PBEsol gives Nb6Cu3Ag (Amm2, #38) (ε_biax = -0.75% in the (010) plane) a lowest optical phonon frequency at Γ (imaginary shown as negative) of 57.40 cm-1.
r2SCAN predicts that GeCu2O4 (Fddd, #70) has a lowest optical phonon frequency at Γ (imaginary shown as negative) of 110.1 cm-1.
HSE06 predicts that Pb2ZrTiO6 (Cm) (-4.5% biaxial strain in the (010) plane) has a lowest optical phonon frequency at Γ (imaginary shown as negative) of 19.05 cm-1.
SOGGA gives LiSrSb (P4/nmm, #129) a lowest optical phonon frequency at Γ (imaginary shown as negative) of 73.55 cm-1.
PBEsol predicts that LaYPt2 (Amm2) (-0.8% biaxial strain in the (001) plane) has a lowest optical phonon frequency at Γ (imaginary shown as negative) of 67.74 cm-1.
SevenNet-l3i5 (machine-learned potential) predicts that ScHf3Zr2 (P-62m, #189) has a lowest optical phonon frequency at Γ (imaginary shown as negative) of 62.66 cm-1.
MACE-MPA-0 (machine-learned potential) gives LaEr2In (P4/mmm, #123) a lowest optical phonon frequency at Γ (imaginary shown as negative) of 66.54 cm-1.
PBEsol gives purple plague (AuAl2) (Fm-3m) (+1.2% biaxial strain in the (001) plane) a lowest optical phonon frequency at Γ (imaginary shown as negative) of 221.6 cm-1.
r2SCAN gives Ba2HFI2 (P-4m2, #115) a lowest optical phonon frequency at Γ (imaginary shown as negative) of 64.67 cm-1, a mean high-frequency relative permittivity of 3.822, a long-wavelength refractive index n∞ averaged over polarisation directions of 1.955 and a Δn (ne − no) of -0.013.
HSE06 gives BaAl2SiSe6 (P1, #1) (ε_biax = +2.4% in the (010) plane) a lowest optical phonon frequency at Γ (imaginary shown as negative) of 36.49 cm-1.
PBEsol gives Zn3PI3 (Pm, #6) a lowest optical phonon frequency at Γ (imaginary shown as negative) of 35.39 cm-1, a mean high-frequency relative permittivity of 6.152 and a long-wavelength refractive index n∞ averaged over polarisation directions of 2.480.
r2SCAN predicts that Li3PO4 (I-42m) has a lowest optical phonon frequency at Γ (imaginary shown as negative) of 251.0 cm-1, a mean high-frequency relative permittivity of 2.456, a long-wavelength refractive index n∞ averaged over polarisation directions of 1.567 and a Δn (ne − no) of 0.006. Measurements on Li3PO4 (lithiophosphate, Pmn21) find a refractive index of 1.567 (at 589 nm, greatest principal value).
MACE-MPA-0 (machine-learned potential) gives NiSn (P6_3/mmc, #194) (cell parameters taken from AuSn) a lowest optical phonon frequency at Γ (imaginary shown as negative) of 63.23 cm-1.
PBEsol gives NiAs-type CrTe a lowest optical phonon frequency at Γ (imaginary shown as negative) of 126.5 cm-1.
rVV10 gives C9H5F3MoO3 (P1, #1) (at a pressure of 4 GPa) a lowest optical phonon frequency at Γ (imaginary shown as negative) of 60.99 cm-1.
GAM predicts that RbNaZn2As2 (P-3m1, #164) has a lowest optical phonon frequency at Γ (imaginary shown as negative) of 42.91 cm-1.